Computed values

With HSE06 with spin–orbit coupling, we obtain for In0.3125Ga0.6875P/ZnSe on Ge(110) (remark: this method failed a lab check: barrier for electrons) a CBO (second layer relative to the first layer) of -0.108 eV.

With HSE06 with spin–orbit coupling, we obtain for the In0.125Al0.0625Ga0.8125Sb–GaSb heterointerface on a (001) GaSb substrate a CBO (second layer relative to the first layer) of 0.026 eV, a VBO (first layer relative to the second layer) of 0.025 eV, a calculated energy gap of the first layer of 0.539 eV and a calculated energy gap of the second layer of 0.589 eV.

With HSE06 with spin–orbit coupling, we obtain for the Al0.0625Ga0.9375As0.5Sb0.5–In0.75Al0.25As0.4375P0.5625 heterointerface on a (001) InP substrate a CBO (second layer relative to the first layer) of -0.114 eV, a VBO (first layer relative to the second layer) of 0.706 eV, a calculated energy gap of the first layer of 0.824 eV and a calculated energy gap of the second layer of 1.415 eV.

Calculations on the InxGa1−xAs (x = 0.625)–In0.4375Al0.5Ga0.0625As heterointerface on a (001) InP substrate with HSE06 with spin–orbit coupling yield a CBO (second layer relative to the first layer) of 0.581 eV, a VBO (first layer relative to the second layer) of 0.279 eV, a calculated energy gap of the first layer of 0.536 eV and a calculated energy gap of the second layer of 1.40 eV.

Calculations on the β-Al0.5In0.25Ga1.25O3–β-(AlxGa1−x)2O3 (x = 0.375) heterointerface on a (−201) β-Al0.5In0.25Ga1.25O3 substrate with a dielectric-dependent hybrid with spin–orbit coupling yield a CBO (second layer relative to the first layer) of 0.243 eV, a calculated energy gap of the first layer of 5.127 eV and a calculated energy gap of the second layer of 5.618 eV.

Calculations on the PbSnxTi1−xO3 (x = 0.25)–KxNa1−xSbO3 (x = 0.5) heterointerface on a (001) K0.5Na0.5SbO3 substrate with a dielectric-dependent hybrid with spin–orbit coupling (remark: this method failed a lab check: barrier for electrons) yield a CBO (second layer relative to the first layer) of -1.687 eV.

Calculations on BaZrO3/SrSnO3 on BaSnO3(001) with a dielectric-dependent hybrid with spin–orbit coupling (remark: this method failed a lab check: barrier for electrons) yield a CBO (second layer relative to the first layer) of -1.554 eV.

With HSE06 with spin–orbit coupling, we obtain for the In0.8125Al0.1875As0.875P0.125–InxGa1−xAs (x = 0.25) heterointerface on a (001) InP substrate a CBO (second layer relative to the first layer) of -0.078 eV, a VBO (first layer relative to the second layer) of -0.179 eV, a calculated energy gap of the first layer of 0.865 eV and a calculated energy gap of the second layer of 0.609 eV.